compound & space group & system & functional & Curie point from a fit to magnetic orderings [K] & measured \\
\hline
Ra3Mn4O9 & P-6m2 & transition: Curie & r2SCAN+U fit to orders, Monte Carlo & 99 & - \\
rhombohedral La2NiMnO6 & R-3 & transition: Curie & r2SCAN+U fit to orders, Monte Carlo & 259 & La2NiMnO6 (double perovskite): Curie temperature 275 K \\
rhombohedral CrCl3 & - & transition: Curie & r2SCAN+rVV10 fit to orders, Monte Carlo & 26 & CrCl3 (phase not stated): Curie temperature 13 K (monolayer) \\
manganese fluoride MnF3 & C2/c & - & r2SCAN+U fit to orders, Monte Carlo & 144 & - \\